Computed values

* Mg₃Cs₄H₁₀ in Cmce, hole-type charge carriers: r2SCAN + spin-orbit coupling highest power factor over relaxation time (300 K) 12 ×10¹⁰ W/(m K² s), highest power factor over relaxation time (600 K) 20 ×10¹⁰ W/(m K² s), highest power factor over relaxation time (900 K) 23 ×10¹⁰ W/(m K² s)
* BiTl in P4/mmm: sX-LDA calculated band gap 0.00 eV
* Pd₅ScS in P4/mmm: r2SCAN resistivity times mean free path along worst axis 21.5 ×10⁻¹⁶ Ω m²
* Sc₆AsP₂Te₃ in C2/m: r2SCAN reflectance (450 nm) 33 %, reflectance (550 nm) 33 %, reflectance (633 nm) 34 %, reflectance (650 nm) 35 %
* RuNiCu in I4mm: PBEsol lowest optical phonon at the zone centre (negative if imaginary) 154.8 cm⁻¹, resistivity from phonons at 300 K (in the basal plane) 15.44 μΩ cm, resistivity from phonons at 300 K (along c) 24.15 μΩ cm, electron-phonon coupling constant λ 0.460, electrons' mean free path at 300 K 4.075 nm
* Mg2CdZnSe4 in I-42m: LDA formation energy -0.90 eV/atom
* LiRuO₃ in Pmmm: MACE-MPA-0 (machine-learned potential) lowest optical phonon at the zone centre (negative if imaginary) 108.4 cm⁻¹
* HfScCa₂Sb₄ in P2/m: r2SCAN+rVV10 mean Bader charge (Ca) 1.40 e, mean Bader charge (Sc) 1.58 e, mean Bader charge (Hf) 1.64 e, mean Bader charge (Sb) -1.50 e
* CsCl-type CuPd, (210) slab: r2SCAN surface energy 1.84 J/m2
* Co₃MnTe₂Se₂ in Cmm2: SevenNet-l3i5 (machine-learned potential) (remark: without LO-TO splitting) highest zone-center phonon frequency 311 cm-1
* tau7-Al₃Fe₂Si₃: r2SCAN bulk modulus 156 GPa
* TaMgLaCaO₆ in Pc: HSE06 calculated least direct gap 5.90 eV
* Rh₅CoNb₂ in Amm2: r2SCAN net magnetic moment 0.00 μB/atom
* HfZrSb in Pnma, 121Sb Mössbauer spectrum: r2SCAN isomer shift against InSb (Sb) 2.42 mm/s, quadrupole coupling (Sb) -3.12 mm/s, field gradient Vzz (Sb) 7.11 ×10²¹ V/m², field gradient's asymmetry (Sb) 0.12
* Al₅Fe₂ in C2/m: r2SCAN largest atomic moment 1.28 μB, magnetisation 0.00 T, size of the spin polarisation at Fermi level 0.00 %, lead of parallel spins over the best other order -46.8 meV per magnetic atom
* cubic AgBr(100) covered by hexagonal Pt₂Si₃(101̄0): r2SCAN+rVV10 (remark: this method failed a lab check: work of separation) work of separation 1.10 J/m²